Formula & Symmetry & Case & Method & Result \\
\hline
Li3V2O5 & C2/c & - & r2SCAN+U & largest site-resolved magnetic moment 1.45 μB; μ$_{0M}$ 0.00 T; energy of the lowest non-ferromagnetic order relative to the ferromagnetic state -52 meV per magnetic atom \\
TlCu$_{2}$Se$_{2}$ & I4/mmm & - & r2SCAN meta-GGA & magnetic moment per atom 0.0 Bohr magnetons per atom \\
TaBeB & P6$_{3}$/mmc & $\mathrm{H_{i}}$ center & r2SCAN meta-GGA & interstitial hydrogen binding energy -1.07 eV; excess volume of the cell with one added H atom over the pristine cell 1.9 Å3; ΔM$_{tot}$ of the cell on adding one H atom 0.00 μB \\
Ti$_{7}$F$_{27}$ & P1 & - & r2SCAN+U & average volume per atom 18 Å³ per atom \\